Simulation summary

Crystal; Space group; Theory; Remark; Result
B4P2BiSb; P-4m2; PBEsol; -; "cell volume V (Z = 1) 119.0 Å³; volume per atom 14.88 Å³"
Cs2MgBr4; I4/mmm, tetragonal; HSE06; -; "cell volume V 526.4 Å³; number of atoms in the cell 14; volume per atom 37.60 Å³"
Lu2PN2; I4/mmm; PBEsol; -; cell volume V (10 atoms) 151.9 Å³
Ba2TiSnO6; Fm-3m, cubic; PBE; -; "cell volume V 551.8 Å³; number of formula units Z 4; volume per atom 13.79 Å³"
Ba4Ga3Si; Pmm2, orthorhombic; optB86b-vdW; -; cell volume V (Z = 1) 267.0 Å³
vacancy-ordered double perovskite Cs2SnI6; -; PBE; -; "cell volume V 1747 Å³; number of atoms in the cell 36; volume per atom 48.51 Å³"
VPt; P4/mmm; MACE-MPA-0 (machine-learned potential); -; cell volume V (Z = 1) 28.50 Å³
NbW5Mo2; I4/mmm, tetragonal; PET-OMAD-S (machine-learned potential); -; cell volume V (Z = 2) 252.9 Å³
MgHg2SeTe2; P3m1; r²SCAN; -; "cell volume V (Z = 1) 197.5 Å³; volume per atom 32.91 Å³"
Rh3Pt; I4/mmm; PBEsol; doubtful: it relaxed to a cell whose proportions differ from the given one's by over 8%; "cell volume V 111.0 Å³; number of atoms in the cell 8; volume per atom 13.87 Å³"
HfSnS2Se2; P2/m, monoclinic; PBE+D3(BJ); -; "cell volume V 141.4 Å³; number of formula units Z 1; volume per atom 23.56 Å³"
Pb; Fm-3m; PET-MAD-S 1.6 (machine-learned potential); -; cell volume V (4 atoms) 125.1 Å³
Al5SiAs4; R3m; r²SCAN; -; "cell volume V (hexagonal axes) 689.7 Å³; number of atoms in the cell 30"
LiIn2GaI4; P2/m, monoclinic; r²SCAN+rVV10; -; cell volume V (8 atoms) 284.2 Å³
Cm3SiS6Cl; P2_1, monoclinic; r²SCAN; -; cell volume V (22 atoms) 496.5 Å³
In2GaAlN4; P-4m2; PBEsol; -; "cell volume V 104.0 Å³; number of formula units Z 1"
CdGeIrO6; P-31c; r²SCAN; -; "cell volume V 212.2 Å³; number of formula units Z 2"
HfZrSSe3; P3m1; optB88-vdW; -; "cell volume V 148.8 Å³; number of atoms in the cell 6"
La2PtCu; Amm2; mBEEF; -; cell volume V (Z = 2) 197.7 Å³
Ba4PdPt; C2/c, monoclinic; r²SCAN+rVV10; -; "cell volume V 1052 Å³; number of atoms in the cell 24; volume per atom 43.84 Å³"
BiSbTe3; Cm, monoclinic; PET-OMAD-S+D3(BJ) (machine-learned potential); -; "cell volume V 305.5 Å³; number of formula units Z 2"
MgCdGe2P4; I-4, tetragonal; PET-OMAD-S (machine-learned potential); -; "cell volume V 352.1 Å³; number of atoms in the cell 16; volume per atom 22.01 Å³"
Pb5SeTe4; C2/m; HSE06; -; "cell volume V 669.7 Å³; number of atoms in the cell 20; volume per atom 33.49 Å³"
Ta2NbB6; R-3m; r²SCAN; -; "cell volume V (hexagonal axes, 27 atoms) 247.6 Å³; volume per atom 9.171 Å³"
YPdAg2; I4/mmm; r²SCAN; -; "cell volume V 150.8 Å³; number of formula units Z 2"
TlAlP2O7; P21/c; r²SCAN; -; cell volume V (Z = 4) 563.2 Å³
LiCuBeS2; C2/m, monoclinic; r²SCANh; -; "cell volume V 296.2 Å³; number of formula units Z 4; volume per atom 14.81 Å³"
Ti2Rh3Al; P-3m1, trigonal; r²SCAN; -; "cell volume V 171.2 Å³; number of formula units Z 2"
cubic perovskite CsGeBr3; -; PBEsol; -; "cell volume V 163.4 Å³; number of atoms in the cell 5"
Zr4CuPd3Al4; P2/m, monoclinic; r²SCAN; -; "cell volume V 203.3 Å³; number of formula units Z 1; volume per atom 16.94 Å³"
V2In; I4/mmm; TPSS; -; "cell volume V 94.70 Å³; number of formula units Z 2"
B2PAs; I-42d, tetragonal; SCAN; -; cell volume V (Z = 4) 200.9 Å³